First-principles data

MgHg₂STe₂ [Cm], neutral antisite Hg on the Mg sublattice (Hg(Mg)), 36-atom cell by DFT-HSE06 => maximum atomic displacement in the host lattice 0.072 Å
In₃AlP₃Sb [Pm], neutral Sb interstitial (Sbᵢ), 32-atom cell by DFT-r2SCAN => maximum atomic displacement in the host lattice 1.751 Å